{"compound": "MgHfO3 (magnesium hafnium oxide)", "space_group": "R3c", "method": "r²SCAN", "square root of the per-axis mean-square displacement (MSD) of Mg at 0 K [Å]": 0.049, "square root of the per-axis mean-square displacement (MSD) of Hf at 0 K [Å]": 0.027, "square root of the per-axis mean-square displacement (MSD) of O at 0 K [Å]": 0.052}
{"compound": "Sr3PbF8 (strontium lead fluoride)", "space_group": "I4/mmm", "method": "r²SCAN", "square root of the per-axis mean-square displacement (MSD) of Sr at 0 K [Å]": 0.040, "square root of the per-axis mean-square displacement (MSD) of Pb at 0 K [Å]": 0.034, "square root of the per-axis mean-square displacement (MSD) of F at 0 K [Å]": 0.065}
{"compound": "TiV2C2", "space_group": "Immm", "method": "r²SCAN", "square root of the per-axis mean-square displacement (MSD) of Ti at 0 K [Å]": 0.040, "square root of the per-axis mean-square displacement (MSD) of V at 0 K [Å]": 0.035, "square root of the per-axis mean-square displacement (MSD) of C at 0 K [Å]": 0.049}